Computed values

Q: What does DFT (r2SCAN) give for TaVCo2 (Fm-3m)?
A: The calculated density is 10.88 g cm⁻³, the energy relative to competing phases is -12 meV per atom, the atomization energy per atom is 5.71 eV/atom and the density of states at the Fermi level is 0.49 per eV per atom.

Q: What does DFT (PBE) give for Eu3Al2F12 (P-3)?
A: The total magnetic moment per atom is 1.2 μB per atom.

Task: estimate the DFT (PBEsol) result for titanium trialuminide (TiAl3) (Cmmm) (same cell size and shape as CuAl3).
Answer: room-temperature resistivity 10 uOhm cm
In experiments on unstrained TiAl3 (phase not stated), the resistivity is 16.5 μΩ cm (fused sample).

Task: estimate the DFT (r2SCAN) result for CrRh (P4/mmm).
Answer: calculated density 9.45 g cm⁻³, energy relative to competing phases -47 meV per atom, atomization energy per atom 4.61 eV/atom and density of states at the Fermi level 1.06 per eV per atom

Q: What does r2SCAN+rVV10 give for the (001) surface of Li2Ba3HfSi3 (Pmmn)?
A: The E_vac − EF is 1.8 eV.

Q: What does PET-OMAD-S (machine-learned potential) give for ScInAlN3 (P3m1)?
A: The bulk modulus B0 is 209 GPa.

Q: What does r2SCAN+rVV10 give for ScAcS3 (Pnma)?
A: The calculated density is 5.17 g cm⁻³, the energy relative to competing phases is -53 meV per atom and the atomization energy per atom is 5.91 eV/atom.

Q: What does rSCAN give for HfSiC2 (R3m) (uniaxially strained by +2% along [0001]) (remark: doubtful)?
A: The direction-averaged hole mass mh (harmonic mean) is 1.142 m_0.

Task: estimate the GW (G0W0 from PBE) result for NaYSe2 (R-3m).
Answer: calculated minimum direct energy gap 4.065 eV

Q: What does hybrid DFT (HSE06) give for AgI (P63/mmc)?
A: The calculated energy gap is 2.0 eV.
In the lab, AgI (phase not stated) shows a band gap of 2.82 eV.

Q: What does DFT (r2SCAN) give for MgF2·5H2O (Pbcn)?
A: The ε∞ (r2SCAN) is 2.03.

Task: estimate the PBE+D3(BJ) result for a free-standing 2D crystal of 1T-hafnium(IV) sulfide (thickness of 3 layers).
Answer: cleavage energy 0.4 J/m2

Q: What does DFT (r2SCAN) give for NaNbN2 (Pna21)?
A: The E_f is -1.0 eV/atom.

Task: estimate the r2SCAN+rVV10 result for Cs3TaSe4 (Pnma).
Answer: total magnetic moment per atom 0.0 μB per atom

Task: estimate the DFT (r2SCAN) result for InGa2AlSb4 (I-4).
Answer: calculated density 5.24 g cm⁻³, energy relative to competing phases 8 meV per atom and atomization energy per atom 2.97 eV/atom

Q: What does PBE0@PBE give for Ca2CdSnCl8 (P4mm) (under an applied pressure of 4.5 GPa)?
A: The calculated energy gap is 3.3 eV.